First-principles data

According to DFT-r2SCAN, Bi3(TeO6)(BO3) [P63] (remark: signs depend on the cell's orientation) has an electronic EO coefficient r33^el of 1.22 pm/V, an electronic EO coefficient r13^el of 0.28 pm/V, an electronic EO coefficient r51^el of 0.28 pm/V and an electronic EO coefficient r41^el of 0.00 pm/V.

At the r²SCAN+U level, Magnéli phase O11Ti6 (remark: has imaginary modes) shows a largest imaginary phonon frequency of -339 cm^-1.